{"formula": "Ag2Al2SSe2Te", "sg": "P1, no. 1", "xc": "DFT (r2SCAN)", "mean distance from S to its 4 nearest neighbours [Å]": 2.424}